Simulation summary

[MACE-MPA-0+D3(BJ) (machine-learned potential)] YSc2In2N5 (R-3m): unit-cell volume (hexagonal axes) = 371.5 Å³, number of formula units Z = 3
[r2SCANh] Sr6ScGa(BO3)6 (R-3): unit-cell volume (hexagonal axes, Z = 3) = 1136 Å³
[r2SCAN] CaAlGe (P-6m2): unit-cell volume = 68.46 Å³, number of formula units Z = 1
[MACE-MPA-0 (machine-learned potential)] Co3Fe2Ni (Pmm2): unit-cell volume = 68.07 Å³, number of formula units Z = 1, volume per atom = 11.35 Å³
[PBEsol] HfMoCSi (R3m): unit-cell volume (hexagonal axes) = 167.6 Å³, number of atoms in the cell = 12
[SevenNet-0 (machine-learned potential)] Pb2ZrSnO6 (Cm): unit-cell volume = 294.7 Å³, number of formula units Z = 2
[r2SCAN+SOC] MgRhCuZn (Pmmm): unit-cell volume = 54.74 Å³, number of formula units Z = 1, volume per atom = 13.69 Å³
[PBEsol] Au2ZnSiTe4 (I-4): unit-cell volume (Z = 2) = 457.1 Å³
[r2SCAN] MgSb2Se2S2 (Pnma): unit-cell volume = 718.2 Å³, number of atoms in the cell = 28
[MACE-MPA-0 (machine-learned potential)] Ca2Hf3O8 (C2/m): unit-cell volume = 373.8 Å³, number of formula units Z = 2, volume per atom = 14.38 Å³
[PBE] HfWN2 (P-6): unit-cell volume (Z = 3) = 140.0 Å³
[PET-OMat-S (machine-learned potential)] Sn3Ge3Se3STe2 (Cm): unit-cell volume (Z = 2) = 657.8 Å³
[r2SCAN+rVV10] Ge2TeSe (R3m): unit-cell volume (hexagonal axes, 12 atoms) = 300.4 Å³, volume per atom = 25.03 Å³
[r2SCAN] Sr2Ag3In4Ga (P-4m2): unit-cell volume = 252.1 Å³, number of formula units Z = 1, volume per atom = 25.21 Å³
[r2SCAN] Sc2Ir3RuAs4 (C222): unit-cell volume = 337.5 Å³, number of atoms in the cell = 20
[r2SCAN] Hf2As2S (P-3m1): unit-cell volume = 118.6 Å³, number of formula units Z = 1, volume per atom = 23.71 Å³
[r2SCAN] OsSb2O6 (C2/c): unit-cell volume (72 atoms) = 910.1 Å³
[r2SCAN] CaB2O4 (calcium metaborate) (I-4): unit-cell volume = 132.2 Å³, number of formula units Z = 2
[PBE] Al3O3(PO4) (R3m): unit-cell volume (hexagonal axes) = 344.8 Å³, number of atoms in the cell = 33
[SOGGA] CsRbKCdF5 (Imm2): unit-cell volume (Z = 2) = 360.1 Å³
[PBEsol] WRu3Si4 (R3): unit-cell volume (hexagonal axes) = 317.1 Å³, number of formula units Z = 3
[r2SCAN] Pd5Au (C2/m): unit-cell volume = 184.6 Å³, number of atoms in the cell = 12
[HSE06] Nb6GaBi (Pm-3): unit-cell volume = 144.5 Å³, number of formula units Z = 1
[r2SCAN+rVV10] Mn4Cr6Si2Te15 (P31m): unit-cell volume (27 atoms) = 761.4 Å³, volume per atom = 28.20 Å³